DFT results

crystal; space group; method; unit cell volume (44 atoms) [Å³]
Ti4Ge7MoF32; P1; r2SCAN+U+rVV10; 631.8